Formula, Symmetry, Method, Result
K₂GeSe₃, P1̄, r²SCAN+rVV10, cell volume (Z = 2) 368.6 Å³
FeSnF₆, R3̄, r²SCAN, "cell volume (hexagonal axes, Z = 3) 329.0 Å³; volume per atom 13.71 Å³"
Mo₆GaSb, Pm3̄, PET-OMat-S (machine-learned potential), cell volume (8 atoms) 127.6 Å³
Mg₆Rh₅, Immm, r²SCAN, cell volume 351.3 Å³; number of atoms in the cell 22; volume per atom 15.97 Å³
PaNi₂Ge₂, I4/mmm, PBEsol, cell volume 155.4 Å³; number of atoms in the cell 10; volume per atom 15.54 Å³
Al3NSb2, Immm, rev-vdW-DF2, cell volume (12 atoms) 232.1 Å³; volume per atom 19.35 Å³
GaSnSbSe5, Pnma, r²SCAN+rVV10, cell volume 852.8 Å³; number of formula units Z 4
B₄AsP₃, Pmn2₁, r²SCAN, cell volume 194.1 Å³; number of atoms in the cell 16
In₃N, P3m1, r²SCAN, cell volume 1692 Å³; number of atoms in the cell 80; volume per atom 21.15 Å³
antiperovskite Fe₃PdN, -, PBEsol, cell volume 54.84 Å³; number of atoms in the cell 5
GaRhV₂O₈, C2/m, r²SCAN+U, cell volume 281.0 Å³; number of atoms in the cell 24
MnCu₆Al, P6̄m2, r²SCAN, cell volume (8 atoms) 97.60 Å³; volume per atom 12.20 Å³